Calculated properties

Crystal  Symmetry  Theory  Result
lithium silver iridium fluoride LiAgIrF6  C2/c  r2SCAN  effective density of states at the valence band edge at 300 K 6.1e+19 cm⁻³; splitting between the top valence band and the next same-spin band 0.13 eV; depth of the opposite-spin valence-band top below the VBM 0.19 eV
europium bismuth vanadium oxide Eu2BiVO6  Cmc2_1  r2SCAN  effective density of states at the valence band edge at 300 K 3.3e+20 cm⁻³; splitting between the top valence band and the next same-spin band 0.00 eV
zinc vanadium oxide Zn2V4O9  P-1  r2SCAN+U  effective density of states at the valence band edge at 300 K 9.9e+19 cm⁻³; splitting between the top valence band and the next same-spin band 0.14 eV; depth of the opposite-spin valence-band top below the VBM 2.10 eV
potassium thallium chromium fluoride KTl2CrF6  Fm-3m  r2SCAN+U  effective density of states at the valence band edge at 300 K 2.6e+21 cm⁻³; splitting between the top valence band and the next same-spin band 0.00 eV; depth of the opposite-spin valence-band top below the VBM 1.59 eV
C20H14CuN10O14S4  P-1  r2SCAN+rVV10  effective density of states at the valence band edge at 300 K 5.7e+20 cm⁻³; splitting between the top valence band and the next same-spin band 0.00 eV; depth of the opposite-spin valence-band top below the VBM 0.01 eV
Cs2MoBrCl6  P-1  r2SCAN+U+rVV10  effective density of states at the valence band edge at 300 K 6.4e+19 cm⁻³; splitting between the top valence band and the next same-spin band 0.01 eV; depth of the opposite-spin valence-band top below the VBM 0.09 eV
tetravanadium heptoxide  P-1  r2SCAN+U  effective density of states at the valence band edge at 300 K 7.1e+19 cm⁻³; splitting between the top valence band and the next same-spin band 0.15 eV; depth of the opposite-spin valence-band top below the VBM 2.29 eV
rubidium rhenium fluoride RbReF6  R-3m  r2SCAN  effective density of states at the valence band edge at 300 K 8.6e+20 cm⁻³; splitting between the top valence band and the next same-spin band 0.00 eV
zinc cobalt iron oxide Zn3Co2Fe12O24  Imm2  r2SCAN+U  effective density of states at the valence band edge at 300 K 2.3e+20 cm⁻³; splitting between the top valence band and the next same-spin band 0.00 eV; depth of the opposite-spin valence-band top below the VBM 0.19 eV
vacancy-ordered double perovskite Cs2NbCl6  -  r2SCAN+rVV10  effective density of states at the valence band edge at 300 K 9.6e+20 cm⁻³; splitting between the top valence band and the next same-spin band 2.44 eV; depth of the opposite-spin valence-band top below the VBM 2.49 eV
Sr2AgF6  P-1  r2SCAN  effective density of states at the valence band edge at 300 K 3e+20 cm⁻³; splitting between the top valence band and the next same-spin band 0.41 eV; depth of the opposite-spin valence-band top below the VBM 0.15 eV
cesium copper rhodium chloride CsCuRhCl6  C2  r2SCAN+rVV10  effective density of states at the valence band edge at 300 K 4.4e+20 cm⁻³; splitting between the top valence band and the next same-spin band 0.13 eV; depth of the opposite-spin valence-band top below the VBM 0.16 eV
kagome-staircase manganese orthovanadate  -  r2SCAN+U  effective density of states at the valence band edge at 300 K 2.1e+20 cm⁻³; splitting between the top valence band and the next same-spin band 0.00 eV; depth of the opposite-spin valence-band top below the VBM 0.29 eV
sodium molybdenum bromide Na2MoBr6  R-3  r2SCAN+U+rVV10  effective density of states at the valence band edge at 300 K 2.5e+20 cm⁻³; splitting between the top valence band and the next same-spin band 0.08 eV; depth of the opposite-spin valence-band top below the VBM 0.18 eV
potassium neptunium plutonium selenide K3NpPu3Se8  R-3m  r2SCAN+rVV10  effective density of states at the valence band edge at 300 K 4.5e+19 cm⁻³; splitting between the top valence band and the next same-spin band 0.02 eV; depth of the opposite-spin valence-band top below the VBM 1.33 eV
CoW3(PO4)6  R3  r2SCAN+U  effective density of states at the valence band edge at 300 K 2.4e+20 cm⁻³; splitting between the top valence band and the next same-spin band 0.01 eV; depth of the opposite-spin valence-band top below the VBM 0.92 eV
CsNpBS4  P2_1/m  r2SCAN  effective density of states at the valence band edge at 300 K 2.3e+20 cm⁻³; splitting between the top valence band and the next same-spin band 0.00 eV; depth of the opposite-spin valence-band top below the VBM 0.14 eV
PuH2I3  P-1  r2SCAN+rVV10  effective density of states at the valence band edge at 300 K 4.1e+20 cm⁻³; splitting between the top valence band and the next same-spin band 0.01 eV; depth of the opposite-spin valence-band top below the VBM 0.77 eV